compound	space group	system	method	remark	result
monoclinic Y(CN2)F	No. 11	N on the F site	r2SCAN with HSE06 band edges	-	number of unpaired electrons in the +2 charge state 0.00; number of unpaired electrons in the +1 charge state 1; number of unpaired electrons in the 0 charge state 0.00; number of unpaired electrons in the -1 charge state 1; number of unpaired electrons in the -2 charge state 0.00
rhombohedral KScO2	No. 166	K on the Sc site	r2SCAN with HSE06 band edges	further charges may be stable	number of unpaired electrons in the -1 charge state 1; number of unpaired electrons in the -2 charge state 0.00
α-Si3N4	-	P at an interstitial site	r2SCAN with HSE06 band edges	further charges may be stable	number of unpaired electrons in the +3 charge state 0.00; number of unpaired electrons in the +2 charge state 1; number of unpaired electrons in the +1 charge state 0.00; number of unpaired electrons in the 0 charge state 1; number of unpaired electrons in the -1 charge state 0.00; number of unpaired electrons in the -3 charge state 0.00
sulvanite-type Cu3VTe4	No. 215	Te vacancy	r2SCAN+rVV10 with HSE06 band edges	-	number of unpaired electrons in the +1 charge state 1; number of unpaired electrons in the 0 charge state 0.00
trigonal BaNbSbO6	No. 163	Nb vacancy	r2SCAN with HSE06 band edges	-	number of unpaired electrons in the +1 charge state 0.00; number of unpaired electrons in the 0 charge state 1; number of unpaired electrons in the -1 charge state 0.00; number of unpaired electrons in the -2 charge state 1; number of unpaired electrons in the -3 charge state 0.00; number of unpaired electrons in the -5 charge state 0.00
cubic Ca2Ge	No. 225	Ca vacancy	r2SCAN with HSE06 band edges	further charges may be stable	number of unpaired electrons in the +3 charge state 1; number of unpaired electrons in the +2 charge state 0.00; number of unpaired electrons in the -1 charge state 1; number of unpaired electrons in the -2 charge state 0.00
monoclinic BiO2	No. 15	Bi vacancy, at (0, 0.23, 0.25) on a 4e lattice site	r2SCAN with HSE06 band edges	further charges may be stable	number of unpaired electrons in the +3 charge state 0.00; number of unpaired electrons in the +2 charge state 1; number of unpaired electrons in the +1 charge state 0.00; number of unpaired electrons in the -3 charge state 0.00
rhombohedral Ba6SnNb4O18	No. 166	F incorporated on the O sublattice, Wyckoff site 18h, x = 0.16, y = 0.84, z = 0.53	r2SCAN with HSE06 band edges	further charges may be stable	number of unpaired electrons in the +1 charge state 0.00; number of unpaired electrons in the 0 charge state 1
triclinic AgZn3InS5	No. 1	Ag on the Zn site, on the 1a site, fractional coordinates 0.5, 0.34, 0.01	r2SCAN with HSE06 band edges	further charges may be stable	number of unpaired electrons in the 0 charge state 1; number of unpaired electrons in the -1 charge state 0.00
monoclinic Sr2VN3	No. 15	vanadium vacancy	r2SCAN with HSE06 band edges	further charges may be stable	number of unpaired electrons in the +3 charge state 0.00; number of unpaired electrons in the +1 charge state 0.00; number of unpaired electrons in the 0 charge state 1; number of unpaired electrons in the -2 charge state 1; number of unpaired electrons in the -3 charge state 0.00
orthorhombic Na2PbI4	No. 65	O incorporated on the I sublattice, at (x, y, z) = (0.24, 0, 0), Wyckoff 4g	r2SCAN+rVV10 with HSE06 band edges	further charges may be stable	number of unpaired electrons in the 0 charge state 1; number of unpaired electrons in the -1 charge state 0.00
triclinic Lu2Ge2O7	No. 2	Ge vacancy, 2i site at (0.3, 0.33, 0.73)	r2SCAN with HSE06 band edges	further charges may be stable	number of unpaired electrons in the +3 charge state 1; number of unpaired electrons in the +2 charge state 0.00; number of unpaired electrons in the +1 charge state 1; number of unpaired electrons in the 0 charge state 0.00; number of unpaired electrons in the -2 charge state 0.00; number of unpaired electrons in the -3 charge state 1
cubic Cd3BeSe4	No. 215	Se on the Cd site	r2SCAN+rVV10 with HSE06 band edges	-	number of unpaired electrons in the +2 charge state 0.00; number of unpaired electrons in the +1 charge state 1; number of unpaired electrons in the 0 charge state 0.00; number of unpaired electrons in the -2 charge state 0.00
Sc2SeS2	Immm	Se vacancy	r2SCAN with HSE06 band edges	further charges may be stable	number of unpaired electrons in the +2 charge state 0.00; number of unpaired electrons in the +1 charge state 1
Cs2Ni3S4	P63/mmc	Ni vacancy	r2SCAN+rVV10 with HSE06 band edges	further charges may be stable	number of unpaired electrons in the +2 charge state 0.00; number of unpaired electrons in the 0 charge state 2; number of unpaired electrons in the -1 charge state 1; number of unpaired electrons in the -2 charge state 0.00
tetragonal AgCd2AlTe4	No. 121	Mg incorporated on the Al sublattice	r2SCAN+rVV10 with HSE06 band edges	-	number of unpaired electrons in the 0 charge state 1; number of unpaired electrons in the -1 charge state 0.00
Ba2HfTiO6	P4mm	Al on Hf's site	r2SCAN with HSE06 band edges	-	number of unpaired electrons in the +1 charge state 0.00; number of unpaired electrons in the 0 charge state 1; number of unpaired electrons in the -1 charge state 0.00
tetragonal SrTe3O8	No. 84	N incorporated on the O sublattice, crystallographic position 4j, x/a = 0.32, y/b = 0.95, z/c = 0	r2SCAN with HSE06 band edges	further charges may be stable	number of unpaired electrons in the +3 charge state 0.00; number of unpaired electrons in the 0 charge state 1; number of unpaired electrons in the -1 charge state 0.00
orthorhombic ordered Sc0.5Al0.5N	No. 26	Si incorporated on the Al sublattice	r2SCAN with HSE06 band edges	-	number of unpaired electrons in the +1 charge state 0.00; number of unpaired electrons in the 0 charge state 1; number of unpaired electrons in the -1 charge state 0.00
hexagonal MoO3	No. 176	H at an interstitial site	r2SCAN with HSE06 band edges	-	number of unpaired electrons in the +1 charge state 0.00; number of unpaired electrons in the 0 charge state 1
hexagonal W2MoSe6	No. 187	Re incorporated on the Mo sublattice	r2SCAN+rVV10 with HSE06 band edges	-	number of unpaired electrons in the +1 charge state 0.00; number of unpaired electrons in the 0 charge state 1
rhombohedral Pb2ZrTiO6	No. 160	Ge incorporated on the Ti sublattice	r2SCAN with HSE06 band edges	further charges may be stable	number of unpaired electrons in the +1 charge state 1; number of unpaired electrons in the 0 charge state 0.00
monoclinic Pb4O(BO3)(PO4)	No. 14	C incorporated on the O sublattice, at (0.21, 0.72, 0.16) on a 4e lattice site	r2SCAN with HSE06 band edges	-	number of unpaired electrons in the +4 charge state 0.00; number of unpaired electrons in the +3 charge state 1; number of unpaired electrons in the 0 charge state 0.00; number of unpaired electrons in the -1 charge state 1; number of unpaired electrons in the -2 charge state 0.00
CaSnO3	Pnma	Sn on Ca's site	r2SCAN with HSE06 band edges	-	number of unpaired electrons in the +2 charge state 0.00; number of unpaired electrons in the +1 charge state 1; number of unpaired electrons in the 0 charge state 0.00